Computed values

We ran r²SCAN+rVV10 on BiSbO₃ (space group Pnnm) and found that its mean Bader basin volume (Bi) is 21.6 Å³, its mean Bader basin volume (Sb) is 20.8 Å³ and its mean Bader basin volume (O) is 15.0 Å³.

When Sr₂Pd₄InGa₃ (space group P4̄m2) is calculated with DFT (r2SCAN), the mean Bader basin volume (Sr) is 18.7 Å³, the mean Bader basin volume (Pd) is 23.8 Å³, the mean Bader basin volume (In) is 21.5 Å³ and the mean Bader basin volume (Ga) is 17.7 Å³.

We ran DFT (r2SCAN) on BaIrSn2Ge (space group I4mm) and found that its mean Bader basin volume (Ba) is 25.8 Å³, its mean Bader basin volume (Ir) is 26.7 Å³, its mean Bader basin volume (Sn) is 24.2 Å³ and its mean Bader basin volume (Ge) is 23.6 Å³.

When SrMg₂CrH₈ (space group P3̄m1) is calculated with DFT (r2SCAN), the mean Bader basin volume (Sr) is 19.1 Å³, the mean Bader basin volume (Mg) is 5.8 Å³, the mean Bader basin volume (Cr) is 11.1 Å³ and the mean Bader basin volume (H) is 10.1 Å³.

We ran DFT (r2SCAN) on CuAu₄Zn₂Sn (space group R3̄m) and found that its mean Bader basin volume (Cu) is 11.2 Å³, its mean Bader basin volume (Au) is 20.9 Å³, its mean Bader basin volume (Zn) is 11.8 Å³ and its mean Bader basin volume (Sn) is 20.1 Å³.

We ran DFT (r2SCAN) on CaZnO₂ (space group Pnma) and found that its mean Bader basin volume (Ca) is 11.2 Å³, its mean Bader basin volume (Zn) is 10.0 Å³ and its mean Bader basin volume (O) is 13.2 Å³.

When Cd2(PO4)F (space group C2/c) is calculated with DFT (r2SCAN), the mean Bader basin volume (Cd) is 14.7 Å³, the mean Bader basin volume (P) is 2.8 Å³, the mean Bader basin volume (O) is 14.9 Å³ and the mean Bader basin volume (F) is 13.7 Å³.

When La₂Zn₃Al (space group Imm2) is calculated with DFT (r2SCAN), the mean Bader basin volume (La) is 25.2 Å³, the mean Bader basin volume (Zn) is 24.6 Å³ and the mean Bader basin volume (Al) is 20.9 Å³.